Calculated properties

| Compound | Space group | Functional | Distance to the next valence band [eV] |
|---|---|---|---|
| C$_{15}$H$_{7}$NO$_{3}$ | P2$_{1}$ | r²SCAN+rVV10 | 0.00 |